First-principles data

| Formula | Symmetry | Functional | Result |
|---|---|---|---|
| AgBiPtS3 | P2_12_12_1, orthorhombic | DFT-r2SCAN | mean Bader atomic volume of silver 19.7 Å³; mean Bader atomic volume of bismuth 23.7 Å³; mean Bader atomic volume of platinum 21.0 Å³; mean Bader atomic volume of sulfur 22.4 Å³ |
| Ba3Mo2O9Y | Cm, monoclinic | r2SCAN+U | mean Bader atomic volume of barium 22.3 Å³; mean Bader atomic volume of yttrium 11.7 Å³; mean Bader atomic volume of molybdenum 9.8 Å³; mean Bader atomic volume of oxygen 13.2 Å³ |
| Ti2IrCu | P4/mmm | DFT-r2SCAN | mean Bader atomic volume of titanium 9.8 Å³; mean Bader atomic volume of iridium 23.1 Å³; mean Bader atomic volume of copper 15.7 Å³ |
| CaLaPd10 | Pmmm | DFT-r2SCAN | mean Bader atomic volume of calcium 13.9 Å³; mean Bader atomic volume of lanthanum 20.8 Å³; mean Bader atomic volume of palladium 18.3 Å³ |
| Au3GaInSn | P2_1/m, monoclinic | DFT-r2SCAN | mean Bader atomic volume of gold 23.0 Å³; mean Bader atomic volume of indium 19.1 Å³; mean Bader atomic volume of gallium 14.2 Å³; mean Bader atomic volume of tin 20.2 Å³ |
| BaCr2F9Na | P2_1/c, monoclinic | r2SCAN+U | mean Bader atomic volume of sodium 8.8 Å³; mean Bader atomic volume of barium 23.5 Å³; mean Bader atomic volume of chromium 7.4 Å³; mean Bader atomic volume of fluorine 13.7 Å³ |
| Ba2AgP2 | C2/m | r2SCAN+rVV10 | mean Bader atomic volume of barium 27.3 Å³; mean Bader atomic volume of silver 22.9 Å³; mean Bader atomic volume of phosphorus 30.1 Å³ |
| Ba4Nb3O12Ti | Im-3m, cubic | r2SCAN+U | mean Bader atomic volume of barium 21.0 Å³; mean Bader atomic volume of titanium 7.5 Å³; mean Bader atomic volume of niobium 9.7 Å³; mean Bader atomic volume of oxygen 12.5 Å³ |
| Au8CaIn2 | C2/m, monoclinic | DFT-r2SCAN | mean Bader atomic volume of calcium 11.7 Å³; mean Bader atomic volume of gold 20.7 Å³; mean Bader atomic volume of indium 16.1 Å³ |
| CePdIn | P-62m | DFT-r2SCAN | mean Bader atomic volume of cerium 21.8 Å³; mean Bader atomic volume of palladium 24.5 Å³; mean Bader atomic volume of indium 23.9 Å³ |
| Co3Nb2Pt2 | C2/m, monoclinic | DFT-r2SCAN | mean Bader atomic volume of niobium 12.4 Å³; mean Bader atomic volume of cobalt 12.0 Å³; mean Bader atomic volume of platinum 18.3 Å³ |
| Ca4InMg | C2/m, monoclinic | DFT-r2SCAN | mean Bader atomic volume of calcium 20.8 Å³; mean Bader atomic volume of magnesium 60.2 Å³; mean Bader atomic volume of indium 60.9 Å³ |